First-principles data

DFT (PBEsol) run on SrBaMgPAs in Cmc21 finished: unit cell volume = 574.4 Å³, number of formula units Z = 4, volume per atom = 28.72 Å³
DFT (PBEsol) run on perovskite lanthanum lutetium oxide finished: cell volume V = 287.0 Å³, number of formula units Z = 4
r2SCAN+U run on MgO (magnesium oxide) in Fm-3m finished: cell volume V = 74.32 Å³, number of formula units Z = 4, volume per atom = 9.290 Å³
r2SCAN meta-GGA run on spinel MnFe2O4 in Fd-3m finished: cell volume = 605.4 Å³, number of atoms in the cell = 56
DFT (PBE) run on MnFe5Sn2Ge2 in Cm finished: cell volume (Z = 2) = 298.4 Å³
DFT (PBE) run on rock-salt niobium carbide in Fm-3m finished: cell volume V (Z = 4) = 89.82 Å³
SCAN run on ScPd in Cmmm finished: volume of the unit cell (4 atoms) = 70.48 Å³
r2SCAN meta-GGA run on Rb2In2As2O in C2/m finished: volume of the conventional unit cell = 389.1 Å³, number of formula units Z = 2, volume per atom = 27.79 Å³
r2SCAN+D3(BJ)-ATM run on CaY2Zn2Au in I4mm finished: volume of the unit cell (24 atoms) = 548.8 Å³
r2SCAN meta-GGA run on Pb3Sn5 in C222 finished: volume of the conventional unit cell (16 atoms) = 469.0 Å³
PET-OMAD-S (machine-learned potential) run on Na3BrI2 in I4/mmm finished: cell volume = 368.5 Å³, number of atoms in the cell = 12
SevenNet-l3i5 (machine-learned potential) run on BaSrIrO4 in Cmcm finished: volume of the unit cell = 423.7 Å³, number of formula units Z = 4
DFT (PBEsol) run on Pd4BiP in Cm finished: unit cell volume (Z = 4) = 400.3 Å³
r2SCAN+D3(BJ) run on RuP3 in P-1 finished: volume of the conventional unit cell = 241.4 Å³, number of atoms in the cell = 16
DFT (PBEsol) run on CsScSeTe in Fmmm finished: volume of the unit cell = 1128 Å³, number of atoms in the cell = 32
r2SCAN+D4 run on Hg3STe2 in Imm2 finished: cell volume = 380.1 Å³, number of atoms in the cell = 12
HSE06 hybrid DFT run on Ti6In2N in Fm-3m finished: volume of the unit cell = 573.5 Å³, number of atoms in the cell = 36, volume per atom = 15.93 Å³
r2SCAN+U run on CsMo2Br6Cl in I41/amd finished: volume of the conventional unit cell = 1251 Å³, number of formula units Z = 4, volume per atom = 31.27 Å³
r2SCAN meta-GGA run on Sc3MgO in Cm finished: cell volume V (20 atoms) = 392.8 Å³, volume per atom = 19.64 Å³
PET-OMat-S (machine-learned potential) run on Zr6CrSb2 in P-62m finished: cell volume = 194.6 Å³, number of atoms in the cell = 9, volume per atom = 21.62 Å³
r2SCAN+D3(BJ) run on ZnTeMoO6 in P21212 finished: conventional cell volume (18 atoms) = 232.6 Å³
GFN1-xTB (tight binding) run on wurtzite InP in P63mc finished: unit cell volume (Z = 2) = 106.8 Å³
r2SCAN meta-GGA run on HfZrSi2O8 in I-4m2 finished: conventional cell volume = 260.6 Å³, number of formula units Z = 2
RPBE run on MgCdO2 in P-4m2 finished: unit cell volume = 60.00 Å³, number of formula units Z = 1
r2SCAN+U run on NiWSiO6 in P312 finished: volume of the conventional unit cell = 83.70 Å³, number of formula units Z = 1
GFN1-xTB (tight binding) run on ordered Sn0.25Ge0.125Si0.625 in Cmm2 finished: volume of the conventional unit cell (16 atoms) = 377.9 Å³
r2SCAN meta-GGA run on LaMg2H7 in P41212 finished: unit cell volume (40 atoms) = 422.4 Å³, volume per atom = 10.56 Å³
MACE-MPA-0 (machine-learned potential) run on Lu2C2N4O in C2/c finished: unit-cell volume = 423.1 Å³, number of formula units Z = 4
r2SCAN meta-GGA run on Y2SnC in P63/mmc finished: conventional cell volume (8 atoms) = 180.1 Å³
DFT-LDA run on 2H-tungsten diselenide finished: volume of the conventional unit cell = 116.8 Å³, number of formula units Z = 2
r2SCAN meta-GGA run on CuIn7Ga8Al16O48 in C2 finished: cell volume V = 1837 Å³, number of atoms in the cell = 160
r2SCAN+D3(BJ) run on Ba2OsBiO6 in R-3 (remark: not the ground state) finished: cell volume (hexagonal axes, Z = 3) = 457.7 Å³